K4Na2AsP (space group P-6m2, No. 187) by r2SCAN => unit cell volume (8 atoms) 250.2 Å³
KFe2F6 (space group Imm2, No. 44) by r²SCAN+U => unit cell volume (18 atoms) 256.1 Å³
ThOS (space group P4/nmm, No. 129) by r2SCAN => unit cell volume (Z = 2) 107.2 Å³
Ag2MgP2S6 (space group C2/c, No. 15) by r²SCAN+rVV10 => unit cell volume (44 atoms) 913.0 Å³
Bi8Te3 (space group R-3m) by r²SCAN+D3(BJ) => unit cell volume (hexagonal axes) 1158 Å³, number of atoms in the cell 33
BaSr2Nb3O9 (space group P4/mmm, No. 123) by PET-MAD-S 1.6 (machine-learned potential) => unit cell volume 200.6 Å³, number of atoms in the cell 15
Sc7As4Te3 (space group R-3m, No. 166) by PBEsol => unit cell volume (hexagonal axes) 910.6 Å³, number of formula units Z 3
Co5IrPt6 (space group Immm, No. 71) by r2SCAN => unit cell volume (24 atoms) 328.6 Å³